Simulation summary

Formula & Space group & System & Theory & Surface ionization potential (IP) [eV] & experimental value \\
\hline
TaVO5(100) surface & P4/n & 13.6 Å film & sX-LDA & 8.84 & - \\
MoO3(11-20) surface & R3c & terminated by a half layer of O over a half layer of O and O, from the bulk band edges & HSE06 & 9.69 & MoO3 (Pnma): surface ionisation energy = 9.5 eV \\
Cu2InGaSe4(102) surface & I-4 & terminated by a half layer of Se over Se, from the bulk band edges & r2SCAN & 5.13 & - \\
BeSiAsP(011) surface & I2_12_12_1 & terminated by a half layer of As over Be, from the bulk band edges & r2SCAN & 4.99 & - \\
rhombohedral LaFeO3(10-11) surface & - & terminated by a half layer of LaO over O, from the bulk band edges & HSE06 & 5.45 & - \\
BS2(10-1) surface & P2_1/c & terminated by S (out of BS) over 2 S, B (out of BS), S, B, B, S and BS, from the bulk band edges & r2SCAN+rVV10 & 6.03 & - \\
Zn4P6N12Se(110) surface & I-43m & terminated by a half layer of P over 2 N, from the bulk band edges & r2SCAN & 7.29 & - \\
tetragonal double perovskite Sr2ZnWO6(100) surface & - & terminated by O over O, from the bulk band edges & r2SCAN & 6.53 & - \\